Calculated properties

Within PBEsol, monoclinic MnTe₄TiV (space group Cm, monoclinic) (remark: not the ground state) is found to have a magnetic moment per atom of 0.64 μB per atom.